Task: estimate the r²SCAN+rVV10 result for S<sub>5</sub>Tl<sub>2</sub> in P2<sub>1</sub>2<sub>1</sub>2<sub>1</sub>, #19.
Answer: C<sub>11</sub> 32.7 GPa, C<sub>12</sub> 10.1 GPa, C<sub>13</sub> 13.3 GPa, C<sub>22</sub> 33.3 GPa, C<sub>23</sub> 15.6 GPa and C<sub>33</sub> 34.3 GPa

Task: estimate the r2SCAN result for Cu<sub>2</sub>Mg<sub>4</sub>Zn in R-3m, #166.
Answer: computed bandgap energy 0.00 eV